r²SCAN+rVV10 predicts that amorphous Bi₂O₃-PbO (46 mol% Bi₂O₃, balance PbO) (remark: a learned potential made the glass) has an isochoric specific heat capacity from harmonic phonons at 100 K of 0.129 J g⁻¹ K⁻¹, an isochoric specific heat capacity from harmonic phonons at 150 K of 0.165 J g⁻¹ K⁻¹, an isochoric specific heat capacity from harmonic phonons at 200 K of 0.189 J g⁻¹ K⁻¹, an isochoric specific heat capacity from harmonic phonons at 250 K of 0.206 J g⁻¹ K⁻¹, an isochoric specific heat capacity from harmonic phonons at 300 K of 0.217 J g⁻¹ K⁻¹ and an isochoric specific heat capacity from harmonic phonons at 400 K of 0.230 J g⁻¹ K⁻¹. r²SCAN+rVV10 gives amorphous Ta₂O₅-SiO₂-GeO₂ (28.6 mol% SiO₂ and 12.7 mol% GeO₂, balance Ta₂O₅) (remark: a learned potential made the glass) an isochoric specific heat capacity from harmonic phonons at 500 K of 0.395 J g⁻¹ K⁻¹ and an isochoric specific heat capacity from harmonic phonons at 600 K of 0.412 J g⁻¹ K⁻¹. r²SCAN+rVV10 gives amorphous Al39B38Si23 oxynitride with 47% N (remark: a learned potential made the glass) an isochoric specific heat capacity from harmonic phonons at 500 K of 1.07 J g⁻¹ K⁻¹ and an isochoric specific heat capacity from harmonic phonons at 600 K of 1.15 J g⁻¹ K⁻¹. r²SCAN+rVV10 gives amorphous Ge₇Sb₅₄Se₁₄Te₂₅ (remark: a learned potential made the glass) an isochoric specific heat capacity from harmonic phonons at 500 K of 0.217 J g⁻¹ K⁻¹ and an isochoric specific heat capacity from harmonic phonons at 600 K of 0.218 J g⁻¹ K⁻¹.